Simulation summary

V₅Cu (No. 65) was studied in r²SCAN+rVV10, where its cell volume V (12 atoms) equals 154.2 Å³ and its volume per atom equals 12.85 Å³.
ScZr₄TiSn₄ (No. 83) was studied in GGA-PBEsol, where its conventional cell volume (10 atoms) equals 218.2 Å³.
Ca₂Sn₅Te₈ (No. 123) was studied in r²SCAN+rVV10, where its volume of the unit cell (15 atoms) equals 486.8 Å³ and its volume per atom equals 32.45 Å³.
Nb₂IrSi₂ (No. 127) was studied in PET-OMat-S (machine-learned potential), where its cell volume (10 atoms) equals 155.0 Å³ and its volume per atom equals 15.50 Å³.
ZrAu₂Ga (No. 225) was studied in GAM, where its volume of the unit cell equals 299.7 Å³, its number of formula units Z equals 4 and its volume per atom equals 18.73 Å³.
tetragonal KAlF₄ (No. 127) was studied in GGA-PBE, where its volume of the unit cell (12 atoms) equals 165.8 Å³.
Within GGA-PBEsol, Ca₂Sc₃GaB₄O₁₄ (No. 146) is found to have a cell volume (hexagonal axes) of 1069 Å³ and a number of atoms in the cell of 72.
Within r²SCAN, Si (No. 74) is found to have a volume of the unit cell of 819.6 Å³, a number of atoms in the cell of 40 and a volume per atom of 20.49 Å³.
Within r²SCAN, ZrRhCu (No. 62) is found to have a volume of the unit cell (12 atoms) of 193.0 Å³ and a volume per atom of 16.08 Å³.
Within r²SCAN+D3(BJ), CuCl₃ (No. 12) (remark: not the ground state) is found to have a unit cell volume (16 atoms) of 349.2 Å³.
Within AM05, CoBi (No. 194) is found to have a unit cell volume of 73.21 Å³ and a number of formula units Z of 2.
Co(BF4)F (C2/c) was studied in r²SCAN+U, where its unit-cell volume (28 atoms) equals 357.0 Å³ and its volume per atom equals 12.75 Å³.
ScHfIrPtSb2 (R3m) was studied in r²SCAN+rVV10, where its cell volume V (hexagonal axes, 90 atoms) equals 1880 Å³ and its volume per atom equals 20.89 Å³.
Within LDA, Na₂HgS₂ (No. 139) is found to have a conventional cell volume (10 atoms) of 241.4 Å³ and a volume per atom of 24.14 Å³.
VBr3 (R-3c) was studied in r²SCAN+U, where its unit cell volume (hexagonal axes, 24 atoms) equals 622.6 Å³.
Within GGA-PBEsol, TiVS₂ (No. 26) is found to have a cell volume V of 110.8 Å³ and a number of atoms in the cell of 8.
KIn₃P₂Te₂ (No. 115) was studied in SevenNet-l3i5 (machine-learned potential), where its conventional cell volume (Z = 1) equals 279.5 Å³.
Within r²SCAN, Ag (No. 225) is found to have a cell volume V of 69.20 Å³ and a number of atoms in the cell of 4.
Cu5InSe4 (P-4) was studied in r²SCAN+rVV10, where its conventional cell volume equals 183.4 Å³, its number of atoms in the cell equals 10 and its volume per atom equals 18.34 Å³.
Ta₃Os (No. 123) was studied in optB86b-vdW, where its cell volume V equals 67.58 Å³ and its number of formula units Z equals 1.
CaNd₃Ru₄O₁₂ (No. 6) was studied in r²SCAN, where its unit-cell volume (20 atoms) equals 239.6 Å³.
Ce3Th4O14 (C2/m) was studied in r²SCAN, where its volume of the unit cell (Z = 2) equals 593.5 Å³.
Within HSE03, Al₂BAs₃ (No. 44) is found to have a unit cell volume (Z = 2) of 234.6 Å³.
ScAgCd2 (Fm-3m) was studied in SevenNet-l3i5 (machine-learned potential), where its conventional cell volume (Z = 4) equals 325.4 Å³.
Within PBE+U, ScMn₄AlO₇ (No. 194) is found to have a unit cell volume (Z = 2) of 330.5 Å³ and a volume per atom of 12.71 Å³.
KRbLa₂O₄ (No. 187) was studied in r²SCAN, where its conventional cell volume equals 153.4 Å³ and its number of atoms in the cell equals 8.
Within LDA, VTaNbC₃ (No. 99) is found to have a cell volume (12 atoms) of 122.3 Å³.
Pt₂BeSi (No. 225) was studied in GGA-PBE, where its unit cell volume equals 210.0 Å³ and its number of formula units Z equals 4.
Within GGA-PBEsol, NiCuAl₅ (No. 8) is found to have a unit cell volume of 200.7 Å³, a number of formula units Z of 2 and a volume per atom of 14.34 Å³.
Within r²SCAN, Ti₇N₉ (No. 12) is found to have a volume of the conventional unit cell (Z = 2) of 334.1 Å³ and a volume per atom of 10.44 Å³.
Within r²SCAN-L, paraelectric SbSI (No. 62) is found to have a unit-cell volume of 382.4 Å³ and a number of atoms in the cell of 12.
Ba₂MgSe₂Cl₂ (No. 139) was studied in r²SCAN+rVV10+SOC, where its conventional cell volume (14 atoms) equals 420.8 Å³.